DFT results

Calculations on Ba2Ag4InSi3 [P-4m2] with mBEEF yield an enthalpy of formation of -0.19 eV atom⁻¹. Calculations on a substitutionally disordered alloy of Ag2.25Cu0.75AsS4 [Pmn21] with r2SCAN yield an enthalpy of formation of -0.17 eV atom⁻¹. Calculations on tetragonal LiCd6 [P4/mmm] with r2SCAN yield an enthalpy of formation of -0.08 eV atom⁻¹. Calculations on trigonal Mg2VO3 [P-3m1] with r2SCAN+U yield an enthalpy of formation of -2.74 eV atom⁻¹.